Simulation summary

tetragonal intermetallic Y$_{2}$Cu$_{3}$AgAl$_{4}$ (P$\bar{4}$m2); r²SCAN; field gradient Vzz (Y) 3.25 ×10²¹ V/m²; field gradient's asymmetry (Y) 0.01; field gradient Vzz (Ag) -3.46 ×10²¹ V/m²; field gradient's asymmetry (Ag) 0.00
monoclinic intermetallic Y$_{8}$CuGa$_{2}$ (C2/m); r²SCAN; field gradient Vzz (Cu) 0.77 ×10²¹ V/m²; field gradient's asymmetry (Cu) 0.69; quadrupole coupling size (Cu) 4.11 MHz; highest NQR line (Cu) 2.21 MHz; field gradient Vzz (Ga) 3.13 ×10²¹ V/m²; field gradient's asymmetry (Ga) 0.33
tetragonal V$_{2}$MnNiIr$_{2}$Al$_{2}$ (P$\bar{4}$m2); r²SCAN; field gradient Vzz (V) -1.22 ×10²¹ V/m²; field gradient's asymmetry (V) 0.36; quadrupole coupling size (V) 1.53 MHz; highest NQR line (V) 0.325 MHz; field gradient Vzz (Mn) -0.72 ×10²¹ V/m²; field gradient's asymmetry (Mn) 0.00
TmAgTe2 (P-3m1); r2SCAN+rVV10; field gradient Vzz (Ag) 0.06 ×10²¹ V/m²; field gradient's asymmetry (Ag) 0.00; field gradient Vzz (Te) -0.40 ×10²¹ V/m²; field gradient's asymmetry (Te) 0.00
Cs2YGaI6 (Fm-3m); r2SCAN+rVV10; field gradient Vzz (Cs) 0.00 ×10²¹ V/m²; field gradient Vzz (Y) 0.00 ×10²¹ V/m²; field gradient Vzz (Ga) 0.00 ×10²¹ V/m²; field gradient Vzz (I) 19.0 ×10²¹ V/m²; field gradient's asymmetry (I) 0.00; quadrupole coupling size (I) 316 MHz
cubic intermetallic Ba$_{3}$Pd$_{6}$Al$_{2}$ (Im$\bar{3}$m); r²SCAN; field gradient Vzz (Ba) 16.1 ×10²¹ V/m²; field gradient's asymmetry (Ba) 0.00; quadrupole coupling size (Ba) 92.2 MHz; highest NQR line (Ba) 46.1 MHz; field gradient Vzz (Pd) 12.2 ×10²¹ V/m²; field gradient's asymmetry (Pd) 0.29
orthorhombic cesium cadmium molybdenum fluoride CsCdMoF$_{6}$ (Imma); r2SCAN+U; field gradient Vzz (Mo) 5.85 ×10²¹ V/m²; field gradient's asymmetry (Mo) 0.26; quadrupole coupling size (Mo) 3.11 MHz; highest NQR line (Mo) 0.922 MHz
tetragonal intermetallic CoPd$_{3}$ (P4/mmm); r²SCAN; field gradient Vzz (Co) -4.89 ×10²¹ V/m²; field gradient's asymmetry (Co) 0.00; quadrupole coupling size (Co) 49.7 MHz; highest NQR line (Co) 10.6 MHz
orthorhombic lead copper scandium selenide PbCuScSe$_{3}$ (Cmcm); r²SCAN; field gradient Vzz (Sc) 0.84 ×10²¹ V/m²; field gradient's asymmetry (Sc) 0.81; quadrupole coupling size (Sc) 4.48 MHz; highest NQR line (Sc) 0.892 MHz
Sr2InGa3 (Cm); r²SCAN; field gradient Vzz (In) -2.51 ×10²¹ V/m²; field gradient's asymmetry (In) 0.41; quadrupole coupling size (In) 46.8 MHz; highest NQR line (In) 7.70 MHz
orthorhombic intermetallic SrCaPtAg (Amm2); r²SCAN; field gradient Vzz (Sr) -1.93 ×10²¹ V/m²; field gradient's asymmetry (Sr) 0.97; quadrupole coupling size (Sr) 14.3 MHz; highest NQR line (Sr) 2.18 MHz; field gradient Vzz (Ca) 1.42 ×10²¹ V/m²; field gradient's asymmetry (Ca) 0.49
tetragonal scandium vanadium ruthenium silicide Sc$_{2}$VRu$_{5}$Si$_{2}$ (P4/mbm); r²SCAN; field gradient Vzz (Sc) -2.52 ×10²¹ V/m²; field gradient's asymmetry (Sc) 0.51; quadrupole coupling size (Sc) 13.4 MHz; highest NQR line (Sc) 2.80 MHz; field gradient Vzz (V) -0.29 ×10²¹ V/m²; field gradient's asymmetry (V) 0.00
NbRh4Ga5 (P4/mmm); r²SCAN; field gradient Vzz (Nb) 6.42 ×10²¹ V/m²; field gradient's asymmetry (Nb) 0.00; quadrupole coupling size (Nb) 49.7 MHz; highest NQR line (Nb) 8.28 MHz
BaZn3Ga4 (P4/mmm); r²SCAN; field gradient Vzz (Ba) 3.88 ×10²¹ V/m²; field gradient's asymmetry (Ba) 0.00; quadrupole coupling size (Ba) 22.2 MHz; highest NQR line (Ba) 11.1 MHz; field gradient Vzz (Ga) -4.51 ×10²¹ V/m²; field gradient's asymmetry (Ga) 0.01
triclinic C$_{15}$H$_{21}$NO$_{2}$ (P$\bar{1}$); r2SCAN+rVV10; field gradient Vzz (N) -7.72 ×10²¹ V/m²; field gradient's asymmetry (N) 0.09; quadrupole coupling size (N) 3.81 MHz; highest NQR line (N) 2.95 MHz
monoclinic cesium magnesium hafnium telluride Cs$_{2}$MgHf$_{2}$Te$_{6}$ (C2/m); r2SCAN+rVV10; field gradient Vzz (Cs) -10.2 ×10²¹ V/m²; field gradient's asymmetry (Cs) 0.07; quadrupole coupling size (Cs) 0.842 MHz; highest NQR line (Cs) 0.180 MHz; field gradient Vzz (Mg) -0.33 ×10²¹ V/m²; field gradient's asymmetry (Mg) 0.60
Sr2Ag4Al3 (Fmmm); r²SCAN; field gradient Vzz (Sr) 1.84 ×10²¹ V/m²; field gradient's asymmetry (Sr) 0.49; quadrupole coupling size (Sr) 13.6 MHz; highest NQR line (Sr) 2.22 MHz; field gradient Vzz (Ag) -5.54 ×10²¹ V/m²; field gradient's asymmetry (Ag) 0.86
tetragonal strontium rhodium oxide Sr$_{3}$Rh$_{2}$O$_{7}$ (I4/mmm); r²SCAN; field gradient Vzz (Rh) -3.30 ×10²¹ V/m²; field gradient's asymmetry (Rh) 0.00
rhombohedral manganese indium tin iodide MnIn$_{2}$SnI$_{6}$ (R3); r2SCAN+U+rVV10; field gradient Vzz (Mn) 0.24 ×10²¹ V/m²; field gradient's asymmetry (Mn) 0.01; quadrupole coupling size (Mn) 1.93 MHz; highest NQR line (Mn) 0.578 MHz; field gradient Vzz (Sn) 0.75 ×10²¹ V/m²; field gradient's asymmetry (Sn) 0.17
monoclinic Sr$_{2}$Br$_{3}$Cl (C2/m); r2SCAN+rVV10; field gradient Vzz (Cl) 0.59 ×10²¹ V/m²; field gradient's asymmetry (Cl) 0.89; quadrupole coupling size (Cl) 1.17 MHz; highest NQR line (Cl) 0.656 MHz
monoclinic strontium cerium technetium oxide Sr$_{2}$CeTcO$_{6}$ (P2$_{1}$/c); r²SCAN; field gradient Vzz (Sr) -4.66 ×10²¹ V/m²; field gradient's asymmetry (Sr) 0.33; quadrupole coupling size (Sr) 34.4 MHz; highest NQR line (Sr) 5.68 MHz; field gradient Vzz (Tc) 0.62 ×10²¹ V/m²; field gradient's asymmetry (Tc) 0.35
tetragonal intermetallic FeRhPd$_{2}$ (P4mm); r²SCAN; field gradient Vzz (Fe) -0.47 ×10²¹ V/m²; field gradient's asymmetry (Fe) 0.00; field gradient Vzz (Rh) 1.47 ×10²¹ V/m²; field gradient's asymmetry (Rh) 0.00
hexagonal intermetallic BaIn$_{2}$Sn$_{3}$ (P6/mmm); r²SCAN; field gradient Vzz (Ba) 2.27 ×10²¹ V/m²; field gradient's asymmetry (Ba) 0.00; quadrupole coupling size (Ba) 13.0 MHz; highest NQR line (Ba) 6.48 MHz; field gradient Vzz (In) -1.54 ×10²¹ V/m²; field gradient's asymmetry (In) 0.00
monoclinic Ag$_{3}$RuI$_{2}$Cl$_{6}$ (C2/m); r2SCAN+rVV10; field gradient Vzz (Ru) -9.41 ×10²¹ V/m²; field gradient's asymmetry (Ru) 0.07; quadrupole coupling size (Ru) 105 MHz; highest NQR line (Ru) 31.4 MHz; field gradient Vzz (I) -32.5 ×10²¹ V/m²; field gradient's asymmetry (I) 0.84
orthorhombic lanthanum gallium silicide La$_{2}$GaSi$_{3}$ (Imm2); r²SCAN; field gradient Vzz (Ga) -3.24 ×10²¹ V/m²; field gradient's asymmetry (Ga) 0.96; quadrupole coupling size (Ga) 13.4 MHz; highest NQR line (Ga) 7.65 MHz
monoclinic scandium tungsten tin carbide Sc$_{4}$W$_{2}$Sn$_{3}$C$_{3}$ (C2/c); r²SCAN; field gradient Vzz (W) 14.4 ×10²¹ V/m²; field gradient's asymmetry (W) 0.46
monoclinic lanthanum cobalt fluoride La$_{2}$CoF$_{8}$ (C2/m); r2SCAN+U; field gradient Vzz (La) -8.52 ×10²¹ V/m²; field gradient's asymmetry (La) 0.93; quadrupole coupling size (La) 42.4 MHz; highest NQR line (La) 8.25 MHz; field gradient Vzz (Co) -9.39 ×10²¹ V/m²; field gradient's asymmetry (Co) 0.51
trigonal lithium lutetium copper arsenide LiLuCu$_{2}$As$_{2}$ (P$\bar{3}$m1); r²SCAN; field gradient Vzz (Li) 0.03 ×10²¹ V/m²; field gradient Vzz (Lu) 0.81 ×10²¹ V/m²; field gradient's asymmetry (Lu) 0.00; quadrupole coupling size (Lu) 68.1 MHz; highest NQR line (Lu) 14.6 MHz; field gradient Vzz (Cu) 2.65 ×10²¹ V/m²
trigonal BaPb$_{2}$(BO$_{3}$)$_{2}$ (P$\bar{3}$); r2SCAN+rVV10; field gradient Vzz (B) 2.62 ×10²¹ V/m²; field gradient's asymmetry (B) 0.00; quadrupole coupling size (B) 2.57 MHz; highest NQR line (B) 1.28 MHz; field gradient Vzz (O) 6.57 ×10²¹ V/m²; field gradient's asymmetry (O) 0.98
monoclinic MgH$_{2}$F$_{6}$ (C2/c); r²SCAN; field gradient Vzz (Mg) -0.51 ×10²¹ V/m²; field gradient's asymmetry (Mg) 0.07; quadrupole coupling size (Mg) 2.48 MHz; highest NQR line (Mg) 0.743 MHz; field gradient Vzz (H) 1.70 ×10²¹ V/m²; field gradient's asymmetry (H) 0.04
monoclinic copper platinum fluoride CuPtF$_{6}$ (Cc); r2SCAN+U; field gradient Vzz (Cu) 27.9 ×10²¹ V/m²; field gradient's asymmetry (Cu) 0.44; quadrupole coupling size (Cu) 149 MHz; highest NQR line (Cu) 76.6 MHz
NaAc2USe6 (R3); r2SCAN+rVV10; field gradient Vzz (Na) 0.24 ×10²¹ V/m²; field gradient's asymmetry (Na) 0.00; quadrupole coupling size (Na) 0.607 MHz; highest NQR line (Na) 0.304 MHz